Q: What does PET-OMAD, anharmonic (SCPH) (on a structure that the potential relaxed and DFT didn't) give for KF$_{3}$ in R-3m (temperature: 300)?
A: The lowest static phonon frequency in the supercell at 300 K (SCPH, machine-learned potential) is -18 cm⁻¹, the SCPH static frequency of the lowest cell-doubling phonon at 300 K with an MLIP is -18 cm⁻¹, the static SCPH frequency of the lowest zone-center optical mode (when polar) at 300 K using an MLIP is 62 cm⁻¹ and the SCPH anharmonicity score at 300 K computed with a machine-learned interatomic potential is 0.41.

Task: estimate the PET-OMAD, anharmonic (SCPH), on a structure that the potential relaxed and DFT didn't result for SrAlSiH in P3m1 (temperature: 300).
Answer: lowest static phonon frequency in the supercell at 300 K (SCPH, machine-learned potential) 49 cm⁻¹, SCPH static frequency of the lowest cell-doubling phonon at 300 K with an MLIP 88 cm⁻¹, static SCPH frequency of the lowest zone-center optical mode (when polar) at 300 K using an MLIP 152 cm⁻¹, SCPH anharmonicity score at 300 K computed with a machine-learned interatomic potential 0.31, MLIP-based SCPH lattice vibrational free energy at 300 K 38.6 meV atom⁻¹ and minimum T with no imaginary phonon modes (SCPH + MLIP) 0.0 K

Q: What does PET-MAD, anharmonic (SCPH), on a structure that the potential relaxed and DFT didn't give for LiGaGeO$_{4}$ in I-4 (temperature: 300)?
A: The lowest static phonon frequency in the supercell at 300 K (SCPH, machine-learned potential) is 56 cm⁻¹, the SCPH static frequency of the lowest cell-doubling phonon at 300 K with an MLIP is 58 cm⁻¹, the static SCPH frequency of the lowest zone-center optical mode (when polar) at 300 K using an MLIP is 201 cm⁻¹, the SCPH anharmonicity score at 300 K computed with a machine-learned interatomic potential is 0.21, the MLIP-based SCPH lattice vibrational free energy at 300 K is 51.3 meV atom⁻¹ and the minimum T with no imaginary phonon modes (SCPH + MLIP) is 0.0 K.

Q: What does PET-OMAD, anharmonic (SCPH) (on a structure that the potential relaxed and DFT didn't) give for Cs$_{2}$NaBiO$_{4}$ in I-4 (temperature: 300)?
A: The lowest static phonon frequency in the supercell at 300 K (SCPH, machine-learned potential) is -19 cm⁻¹, the SCPH static frequency of the lowest cell-doubling phonon at 300 K with an MLIP is -19 cm⁻¹, the static SCPH frequency of the lowest zone-center optical mode (when polar) at 300 K using an MLIP is 38 cm⁻¹ and the SCPH anharmonicity score at 300 K computed with a machine-learned interatomic potential is 0.32.

Q: What does PET-MAD, anharmonic (SCPH), on a structure that the potential relaxed and DFT didn't give for Y$_{2}$Ti$_{3}$O$_{9}$ in Cc (temperature: 300)?
A: The lowest static phonon frequency in the supercell at 300 K (SCPH, machine-learned potential) is 38 cm⁻¹, the SCPH static frequency of the lowest cell-doubling phonon at 300 K with an MLIP is 38 cm⁻¹, the static SCPH frequency of the lowest zone-center optical mode (when polar) at 300 K using an MLIP is 51 cm⁻¹, the lattice anharmonicity σ for thermal plus zero-point displacements at 300 K by SCPH with a machine-learning force field is 0.24, the MLIP-based SCPH lattice vibrational free energy at 300 K is 43.8 meV atom⁻¹ and the minimum T with no imaginary phonon modes (SCPH + MLIP) is 0.0 K.

Task: estimate the PET-OMAD, anharmonic (SCPH), on a structure that the potential relaxed and DFT didn't result for TiRh$_{6}$SiB$_{3}$ in P-6m2 (temperature: 300).
Answer: lowest static phonon frequency in the supercell at 300 K (SCPH, machine-learned potential) 34 cm⁻¹, SCPH static frequency of the lowest cell-doubling phonon at 300 K with an MLIP 34 cm⁻¹, SCPH anharmonicity score at 300 K computed with a machine-learned interatomic potential 0.24, MLIP-based SCPH lattice vibrational free energy at 300 K 8.8 meV atom⁻¹ and minimum T with no imaginary phonon modes (SCPH + MLIP) 0.0 K

Task: estimate the PET-MAD, anharmonic (SCPH), on a structure that the potential relaxed and DFT didn't result for LiLaTe2 in R-3m (temperature: 300).
Answer: lowest static phonon frequency in the supercell at 300 K (SCPH, machine-learned potential) 13 cm⁻¹, SCPH static frequency of the lowest cell-doubling phonon at 300 K with an MLIP 19 cm⁻¹, SCPH anharmonicity score at 300 K computed with a machine-learned interatomic potential 0.33, MLIP-based SCPH lattice vibrational free energy at 300 K -58.3 meV atom⁻¹ and minimum T with no imaginary phonon modes (SCPH + MLIP) 0.0 K

Q: What does PET-MAD, anharmonic (SCPH), on a structure that the potential relaxed and DFT didn't give for NaCuTe in P4/nmm (temperature: 300)?
A: The lowest static phonon frequency in the supercell at 300 K (SCPH, machine-learned potential) is 14 cm⁻¹, the SCPH static frequency of the lowest cell-doubling phonon at 300 K with an MLIP is 14 cm⁻¹, the SCPH anharmonicity score at 300 K computed with a machine-learned interatomic potential is 0.52, the MLIP-based SCPH lattice vibrational free energy at 300 K is -58.1 meV atom⁻¹ and the minimum T with no imaginary phonon modes (SCPH + MLIP) is 200 K.

Task: estimate the PET-OMAD, anharmonic (SCPH) (on a structure that the potential relaxed and DFT didn't) result for K$_{3}$BiF$_{6}$ in R3 (temperature: 300).
Answer: lowest static phonon frequency in the supercell at 300 K (SCPH, machine-learned potential) 25 cm⁻¹, SCPH static frequency of the lowest cell-doubling phonon at 300 K with an MLIP 33 cm⁻¹, static SCPH frequency of the lowest zone-center optical mode (when polar) at 300 K using an MLIP 79 cm⁻¹, SCPH anharmonicity score at 300 K computed with a machine-learned interatomic potential 0.37, MLIP-based SCPH lattice vibrational free energy at 300 K -26.9 meV atom⁻¹ and minimum T with no imaginary phonon modes (SCPH + MLIP) 0.0 K

Q: What does PET-MAD, anharmonic (SCPH), on a structure that the potential relaxed and DFT didn't give for LiLaPo2 in R-3m (temperature: 300)?
A: The lowest static phonon frequency in the supercell at 300 K (SCPH, machine-learned potential) is 10 cm⁻¹, the SCPH static frequency of the lowest cell-doubling phonon at 300 K with an MLIP is 15 cm⁻¹, the SCPH anharmonicity score at 300 K computed with a machine-learned interatomic potential is 0.40, the MLIP-based SCPH lattice vibrational free energy at 300 K is -70.5 meV atom⁻¹ and the minimum T with no imaginary phonon modes (SCPH + MLIP) is 0.0 K.